## SnBi₃Ag₃Se₈ in R3̄m, #166
r2SCAN + spin-orbit coupling results
remark: The undoped crystal's own electrons and holes change the coefficient by 10 μV/K or more up to 10¹⁹ per cm³ at 300 K, up to 10²⁰ at 600 K and up to 10²⁰ at 900 K, and the second set's often at heavier doping and lower temperature too. Those values hang on the gap, and on giving electrons and holes the same relaxation time. r2SCAN usually makes a gap too narrow. HSE06 gives these bands a gap of 0.45 eV
undoped conductivity over relaxation time (300 K): 0.46 ×10¹⁸ per Ω m s
undoped conductivity over relaxation time (600 K): 2.6 ×10¹⁸ per Ω m s
undoped conductivity over relaxation time (900 K): 6.5 ×10¹⁸ per Ω m s

## Cu₃POSe₃ in Cm, #8
HSE06 + spin-orbit coupling results
undoped conductivity over relaxation time (best conducting, 600 K): 2.2e-05 ×10¹⁸ per Ω m s
undoped conductivity over relaxation time (best conducting, 900 K): 0.0029 ×10¹⁸ per Ω m s
undoped conductivity over relaxation time (second, 600 K): 9.8e-06 ×10¹⁸ per Ω m s
undoped conductivity over relaxation time (second, 900 K): 0.0011 ×10¹⁸ per Ω m s
undoped conductivity over relaxation time (third, 600 K): 7.8e-06 ×10¹⁸ per Ω m s
undoped conductivity over relaxation time (third, 900 K): 0.00092 ×10¹⁸ per Ω m s

## RbSb₂ in C2/m, #12
r2SCAN + spin-orbit coupling results
remark: The undoped crystal's own electrons and holes change the coefficient by 10 μV/K or more up to 10¹⁸ per cm³ at 600 K and up to 10¹⁹ at 900 K, and the second set's often at heavier doping and lower temperature too. Those values, of which some even have their sign reversed, hang on the gap, and on giving electrons and holes the same relaxation time. r2SCAN usually makes a gap too narrow. HSE06 gives these bands a gap of 0.83 eV
undoped conductivity over relaxation time (best conducting, 300 K): 1.8e-05 ×10¹⁸ per Ω m s
undoped conductivity over relaxation time (best conducting, 600 K): 0.020 ×10¹⁸ per Ω m s
undoped conductivity over relaxation time (best conducting, 900 K): 0.28 ×10¹⁸ per Ω m s
undoped conductivity over relaxation time (second, 300 K): 1.3e-05 ×10¹⁸ per Ω m s
undoped conductivity over relaxation time (second, 600 K): 0.016 ×10¹⁸ per Ω m s
undoped conductivity over relaxation time (second, 900 K): 0.21 ×10¹⁸ per Ω m s

## ScYSrTe₄ in P2/m, #10
r2SCAN + spin-orbit coupling results
remark: The undoped crystal's own electrons and holes change the coefficient by 10 μV/K or more up to 10¹⁸ per cm³ at 600 K and up to 10¹⁹ at 900 K, and the second set's often at heavier doping and lower temperature too. Those values hang on the gap, and on giving electrons and holes the same relaxation time. r2SCAN usually makes a gap too narrow. HSE06 gives these bands a gap of 0.73 eV
undoped conductivity over relaxation time (300 K): 0.00078 ×10¹⁸ per Ω m s
undoped conductivity over relaxation time (600 K): 0.092 ×10¹⁸ per Ω m s
undoped conductivity over relaxation time (900 K): 0.59 ×10¹⁸ per Ω m s